Simulation summary

## AgB$_{2}$CuSe$_{4}$ (No. 2)
GAM results
cell volume V (8 atoms): 180.5 Å³

## Li$_{8}$O$_{6}$Zr (No. 148)
HSE06 results
conventional cell volume (hexagonal axes): 396.0 Å³
number of atoms in the cell: 45

## ordered In$_{0.625}$Ga$_{0.375}$As$_{0.625}$Sb$_{0.375}$ (No. 160)
r2SCAN results
volume of the conventional unit cell (hexagonal axes): 1383 Å³
number of atoms in the cell: 48

## O$_{6}$ScSn$_{2}$Ta (No. 146)
HSE06+D3 results
volume of the unit cell (hexagonal axes, 30 atoms): 475.5 Å³

## marcasite iron ditelluride (No. 58)
PBEsol results
cell volume V: 122.3 Å³
number of atoms in the cell: 6

## MgSb$_{4}$Sr$_{4}$Zn (No. 8)
r2SCAN results
volume of the conventional unit cell: 667.8 Å³
number of formula units Z: 2

## ordered MoS$_{1.5}$Se$_{0.5}$ (No. 11)
GFN1-xTB (tight binding) results
remark: doubtful: it relaxed to a cell whose proportions differ from the given one's by over 8%
cell volume (12 atoms): 222.1 Å³

## FeIO (No. 13)
r2SCAN+rVV10 results
volume of the unit cell (6 atoms): 122.1 Å³
volume per atom: 20.36 Å³

## In$_{2}$IrRh (No. 225)
r2SCAN results
unit-cell volume: 265.8 Å³
number of formula units Z: 4

## B$_{3}$In$_{3}$Sc (No. 160)
PET-OMat-S (machine-learned potential) results
conventional cell volume (hexagonal axes, Z = 3): 444.9 Å³
volume per atom: 21.18 Å³

## AlMo (No. 51)
LDA results
conventional cell volume (4 atoms): 58.50 Å³
volume per atom: 14.63 Å³

## Ca3Ta2Nb4O12 (Pmm2)
r2SCAN results
cell volume (Z = 2): 527.1 Å³

## Hf$_{2}$LuZr (No. 25)
SevenNet-0 (machine-learned potential) results
conventional cell volume: 96.12 Å³
number of atoms in the cell: 4
volume per atom: 24.03 Å³

## CdZnTeSe (R3m)
Stillinger-Weber (force field) results
volume of the conventional unit cell (hexagonal axes): 334.1 Å³
number of formula units Z: 3

## Mn3Br8 (R-3m)
r2SCAN+rVV10 results
cell volume (hexagonal axes): 880.1 Å³
number of formula units Z: 3

## ZnGa2S4 (R-3m)
MACE-MPA-0+D3(BJ) (machine-learned potential) results
unit cell volume (hexagonal axes): 420.3 Å³
number of formula units Z: 3

## anosovite-type tritantalum pentanitride
r2SCAN results
unit-cell volume (32 atoms): 409.3 Å³
volume per atom: 12.79 Å³

## Sr6Al2O (Fm-3m)
r2SCAN+rVV10 results
unit cell volume (36 atoms): 1174 Å³
volume per atom: 32.62 Å³

## Ge$_{5}$Si$_{9}$ (No. 44)
PBEsol results
conventional cell volume (28 atoms): 586.4 Å³

## Cu$_{8}$InIr$_{8}$O$_{48}$Sr$_{15}$ (No. 1)
r2SCAN+U results
conventional cell volume (Z = 1): 982.4 Å³
volume per atom: 12.28 Å³

## Li3Pd4In4 (Pm)
r2SCAN+rVV10 results
volume of the unit cell: 190.3 Å³
number of formula units Z: 1

## F$_{3}$O$_{4}$Pb$_{2}$Re (No. 1)
r2SCAN+rVV10 results
cell volume (20 atoms): 301.6 Å³

## AlAu$_{2}$BaCa (No. 119)
r2SCAN results
cell volume V (10 atoms): 265.2 Å³

## Hf$_{3}$Mo$_{2}$Si$_{4}$ (No. 19)
r2SCAN results
conventional cell volume: 577.8 Å³
number of formula units Z: 4